{"compound": "NaCl-type HoPo", "system": "(1 1 0) surface plane, HoPo-terminated, with HoPo beneath", "method": "r2SCAN+rVV10", "E_surf [J/m²]": 0.77}
{"compound": "triclinic BaS2O7", "space_group": "P-1, triclinic", "method": "r2SCAN", "calculated minimum direct energy gap [eV]": 5.94}
{"compound": "LaOAt", "space_group": "P4/nmm", "system": "sheet, 2 layers", "method": "rev-vdW-DF2", "VBM depth below vacuum [eV]": 6.08}
{"compound": "interface of Al0.125Ga0.875As0.625P0.375 with GaP0.25As0.75 (substrate: GaAs(110))", "method": "HSE06 + spin-orbit coupling", "Ec(GaAs0.75P0.25) - Ec(Al0.125Ga0.875As0.625P0.375) [eV]": -0.095, "Ev(Al0.125Ga0.875As0.625P0.375) - Ev(GaAs0.75P0.25) [eV]": -0.113, "calculated energy gap of Al0.125Ga0.875As0.625P0.375 [eV]": 1.676, "calculated energy gap of GaP0.25As0.75 [eV]": 1.468}
{"compound": "rhombohedral Zn2In2O5", "space_group": "R3m, rhombohedral", "system": "(11-20) surface plane, 3.4-Å-thick slab", "method": "HSEsol+SOC", "calculated direct band gap [eV]": 2.500}
{"compound": "tetragonal NbGeO4", "space_group": "I-4, tetragonal", "system": "in the unit cell of VGeO4", "method": "r2SCAN+D3(BJ)-ATM", "calculated energy gap [eV]": 0.00}
{"compound": "Ba7HfN6", "space_group": "Pbcn", "method": "HSE06", "calculated minimum direct energy gap [eV]": 2.14}
{"compound": "Sc6CoSb2", "space_group": "P-62m", "method": "r2SCAN", "elastic stiffness C11 [GPa]": 140, "elastic stiffness C12 [GPa]": 54.8, "elastic stiffness C13 [GPa]": 50.6, "elastic stiffness C33 [GPa]": 114, "elastic stiffness C44 [GPa]": 57.1}
{"compound": "TiNb3Ga2C2", "space_group": "P3m1", "method": "r2SCAN", "optical reflectivity R at 450 nm [%]": 50, "optical reflectivity R at 550 nm [%]": 47, "optical reflectivity R at 633 nm [%]": 48, "optical reflectivity R at 650 nm [%]": 49}
{"compound": "monoclinic InGaZnO4", "space_group": "P2/m, monoclinic", "system": "F interstitial paired with Mg at the Zn position, ordered mixed crystal", "method": "r2SCAN", "remark": "Mg_Zn–F_i(+1) can rearrange into a lower defect; Mg_Zn–F_i can rearrange into a lower defect; the host may rearrange around Mg_Zn–F_i(+1); F_i(+1) can rearrange into a lower defect; F_i can rearrange into a lower defect", "complex binding energy for Mg_Zn⁰ + F_i⁺ ⇌ (Mg_Zn–F_i)⁺ (positive = bound) [eV]": 0.27}
{"compound": "orthorhombic BaYAgTeSe2", "space_group": "Cmcm, orthorhombic", "method": "HSE06 + spin-orbit coupling", "Sa (undoped, 900 K) [μV K⁻¹]": -47, "undoped b-axis Seebeck coefficient at 900 K [μV K⁻¹]": -641, "Seebeck tensor component Scc at 900 K without doping [μV K⁻¹]": 413}
{"compound": "tetragonal MnFe2Pt", "space_group": "P4/mmm, tetragonal", "method": "r2SCAN", "largest atomic magnetic moment [Bohr magnetons]": 3.80, "net magnetization [T]": 2.16, "abs(P(EF)) [%]": 39, "energetic preference for ferromagnetism over the lowest-lying alternative ordering [meV per magnetic atom]": 5}
{"compound": "Zr5Al3", "space_group": "P63/mcm", "method": "r2SCAN", "zirconium 4d density of states at the Fermi energy per eV per zirconium atom": 1.06, "aluminum 3p density of states at the Fermi energy per eV per aluminum atom": 0.61}
{"compound": "tetragonal Ca2NiPd4Ge3", "space_group": "P-4m2, tetragonal", "method": "r2SCAN", "calcium 3d density of states at the Fermi energy per eV per calcium atom": 0.34, "nickel 3d density of states at the Fermi energy per eV per nickel atom": 1.33, "palladium 4d density of states at the Fermi energy per eV per palladium atom": 0.39, "germanium 4s density of states at the Fermi energy per eV per germanium atom": 0.056, "germanium 4p density of states at the Fermi energy per eV per germanium atom": 0.64}
{"compound": "FePt2", "space_group": "I4/mmm", "system": "neutral Fe vacancy", "method": "r2SCAN", "change in net magnetic moment per vacancy [Bohr magnetons]": -3.21}
{"compound": "In2Te3", "space_group": "C2/m", "method": "r2SCAN + spin-orbit coupling", "valence-band spin splitting [meV]": 0.00, "valence-band spin-splitting constant [eV Å]": 0.00, "magnitude of the conduction-band spin splitting [meV]": 0.00, "conduction-band spin-splitting coefficient α [eV Å]": 0.00}
{"compound": "rhombohedral Cu2ReCl6", "space_group": "R-3, rhombohedral", "method": "r2SCAN+rVV10", "electron affinity of an isolated layer [eV]": 4.87, "out-of-plane distance between a layer's outermost nuclei [Å]": 2.79, "interlayer distance in the bulk crystal [Å]": 5.73, "shortest interlayer contact [Å]": 3.56}
{"compound": "tetragonal Ba2RhCuN", "space_group": "P4/mmm, tetragonal", "method": "r2SCAN+rVV10", "elastic stiffness C11 [GPa]": 104, "elastic stiffness C12 [GPa]": 23.4, "elastic stiffness C13 [GPa]": 27.2, "elastic stiffness C33 [GPa]": 259, "elastic stiffness C44 [GPa]": 17.4, "elastic stiffness C66 [GPa]": 16.5}
{"compound": "orthorhombic Y2Co2NiB6", "space_group": "Cmmm, orthorhombic", "method": "r2SCAN", "average Y Bader charge [e]": 1.81, "average Co Bader charge [e]": -0.07, "average Ni Bader charge [e]": -0.20, "average B Bader charge [e]": -0.55}
{"compound": "monoclinic VSe4", "space_group": "C2/c, monoclinic", "method": "r2SCAN+rVV10", "enthalpy of formation [eV/atom]": -0.51}
{"compound": "Na4NiMn3S8", "space_group": "R-3m", "method": "r2SCAN", "DOS(EF) [per eV per atom]": 0.26}
{"compound": "rhombohedral Sc4ZnGa3", "space_group": "R-3m, rhombohedral", "method": "r2SCAN", "EFG Vzz (Zn) [×10²¹ V/m²]": 0.05, "EFG asymmetry parameter η at the Zn site": 0.00, "abs(CQ) for Zn [MHz]": 0.146, "highest Zn NQR frequency [MHz]": 0.044}
{"compound": "monoclinic Ca2B2O5", "space_group": "P2_1/c, monoclinic", "system": "(0 0 1) surface plane, O-terminated, with Ca beneath", "method": "r2SCAN", "height of occupied surface states above the valence-band maximum (VBM) [eV]": 0.37, "lowest empty surface level below the bottom of the conduction band [eV]": 0.17, "mean in-plane tensile surface stress [N/m]": 0.9}
{"compound": "Sb(01-15) (R-3m)/Mo2N(101) (I4_1/amd) interface, coincidence cell 2", "method": "r2SCAN+rVV10", "shortest distance across the interface [Å]": 2.72, "ΔΦ (Sb relative to Mo2N) [eV]": 0.546}
{"compound": "SrTiF6", "space_group": "R-3m", "method": "r2SCAN shifted to the HSE06 gap", "ordinary-ray index of refraction at a wavelength of 589 nm": 1.59, "n (E ∥ c, λ = 589 nm)": 1.62}
{"compound": "hexagonal ScNi2In", "space_group": "P6_3/mmc, hexagonal", "method": "r2SCAN", "ħω_p [eV]": 4.44, "RMS Fermi velocity [×10⁵ m/s]": 3.91, "ρλ [×10⁻¹⁶ Ω m²]": 10.6, "lowest plasma frequency ωp [eV]": 4.02, "maximum Drude plasma frequency [eV]": 4.64, "ρλ product along the best axis [×10⁻¹⁶ Ω m²]": 9.74}
{"compound": "monoclinic AuGeTe", "space_group": "P2_1/c, monoclinic", "method": "r2SCAN+rVV10", "V/N [Å³ per atom]": 24.8}
{"compound": "amorphous Hf0.8Sr0.2O1.1N0.47 gate dielectric on GaN", "method": "r2SCAN with hybrid band edges", "remark": "a learned potential made the glass", "valence band offset (barrier for holes) [eV]": -0.136}
{"compound": "C16H20NiO10", "space_group": "P-1", "method": "r2SCAN+rVV10", "EFG Vzz (Ni) [×10²¹ V/m²]": 2.36, "EFG asymmetry parameter η at the Ni site": 0.50, "abs(CQ) for Ni [MHz]": 9.24, "highest Ni NQR frequency [MHz]": 4.81}
{"compound": "LiTl2NpSe4", "space_group": "P2/m", "method": "r2SCAN+rVV10", "total magnetic moment per atom [μB per atom]": 0.00}
{"compound": "Lu4Ir7Ge6", "space_group": "Im-3m", "method": "r2SCAN", "ratio of absorption cross-section to particle volume for a small sphere suspended in water at wavelengths of 400 to 700 nm [μm²/μm³]": 7.5, "ratio of absorption cross-section to particle volume for a small sphere suspended in water at wavelengths of 700 to 1350 nm [μm²/μm³]": 3.0}
{"compound": "tetragonal ScPd5Zn2", "space_group": "I4/mmm, tetragonal", "method": "r2SCAN", "DOS(EF) [per eV per atom]": 0.37}